DFT-r2SCAN gives perovskite HoScO3 an isochoric heat capacity C_V at T = 50 K of 16.0 J/(mol K), an isochoric heat capacity C_V at T = 100 K of 39.5 J/(mol K), an isochoric heat capacity C_V at T = 200 K of 78.0 J/(mol K), an isochoric heat capacity C_V at T = 298 K of 98.0 J/(mol K), an isochoric heat capacity C_V at T = 600 K of 117.0 J/(mol K) and an isochoric heat capacity C_V at T = 1000 K of 121.5 J/(mol K).

DFT-r2SCAN gives Na2CaP2O7 [P-1] an isochoric heat capacity C_V at T = 50 K of 40 J/(mol K), an isochoric heat capacity C_V at T = 100 K of 98 J/(mol K), an isochoric heat capacity C_V at T = 200 K of 168 J/(mol K), an isochoric heat capacity C_V at T = 298 K of 208 J/(mol K), an isochoric heat capacity C_V at T = 600 K of 263 J/(mol K) and an isochoric heat capacity C_V at T = 1000 K of 284 J/(mol K).

DFT-r2SCAN predicts that Fe2Co [Cmmm] has an isochoric heat capacity C_V at T = 50 K of 7.2 J/(mol K), an isochoric heat capacity C_V at T = 100 K of 32.7 J/(mol K), an isochoric heat capacity C_V at T = 200 K of 59.1 J/(mol K), an isochoric heat capacity C_V at T = 298 K of 67.2 J/(mol K), an isochoric heat capacity C_V at T = 600 K of 72.9 J/(mol K) and an isochoric heat capacity C_V at T = 1000 K of 74.1 J/(mol K).

DFT-r2SCAN predicts that K3LiIrO4 [C2/c] has an isochoric heat capacity C_V at T = 50 K of 52.2 J/(mol K), an isochoric heat capacity C_V at T = 100 K of 105.3 J/(mol K), an isochoric heat capacity C_V at T = 200 K of 157.5 J/(mol K), an isochoric heat capacity C_V at T = 298 K of 184.5 J/(mol K), an isochoric heat capacity C_V at T = 600 K of 212.4 J/(mol K) and an isochoric heat capacity C_V at T = 1000 K of 219.6 J/(mol K).

DFT-r2SCAN gives La2HfO5 [Pnma] an isochoric heat capacity C_V at T = 50 K of 32.0 J/(mol K), an isochoric heat capacity C_V at T = 100 K of 80.0 J/(mol K), an isochoric heat capacity C_V at T = 200 K of 136.8 J/(mol K), an isochoric heat capacity C_V at T = 298 K of 163.2 J/(mol K), an isochoric heat capacity C_V at T = 600 K of 188.8 J/(mol K) and an isochoric heat capacity C_V at T = 1000 K of 195.2 J/(mol K).

DFT-r2SCAN predicts that YPdAs [Pnma] has an isochoric heat capacity C_V at T = 50 K of 27.3 J/(mol K), an isochoric heat capacity C_V at T = 100 K of 53.7 J/(mol K), an isochoric heat capacity C_V at T = 200 K of 68.4 J/(mol K), an isochoric heat capacity C_V at T = 298 K of 71.7 J/(mol K), an isochoric heat capacity C_V at T = 600 K of 74.1 J/(mol K) and an isochoric heat capacity C_V at T = 1000 K of 74.4 J/(mol K).

DFT-r2SCAN gives CaHfWO6 [P-31c] an isochoric heat capacity C_V at T = 50 K of 30.6 J/(mol K), an isochoric heat capacity C_V at T = 100 K of 72.0 J/(mol K), an isochoric heat capacity C_V at T = 200 K of 133.2 J/(mol K), an isochoric heat capacity C_V at T = 298 K of 169.2 J/(mol K), an isochoric heat capacity C_V at T = 600 K of 207.0 J/(mol K) and an isochoric heat capacity C_V at T = 1000 K of 217.8 J/(mol K).

r²SCAN+rVV10 gives Sr3In2As4 [Pnnm] an isochoric heat capacity C_V at T = 50 K of 91.8 J/(mol K), an isochoric heat capacity C_V at T = 100 K of 168.3 J/(mol K), an isochoric heat capacity C_V at T = 200 K of 207.9 J/(mol K), an isochoric heat capacity C_V at T = 298 K of 216.9 J/(mol K), an isochoric heat capacity C_V at T = 600 K of 222.3 J/(mol K) and an isochoric heat capacity C_V at T = 1000 K of 224.1 J/(mol K).